Computed values

## Ti4TaNb3Te4 in I4mm
rev-vdW-DF2 results
conventional cell volume (24 atoms): 504.7 Å³

## Hf2ZrTi3H6 in Pm
vdW-DF-cx results
conventional cell volume: 134.0 Å³
number of formula units Z: 1
volume per atom: 11.16 Å³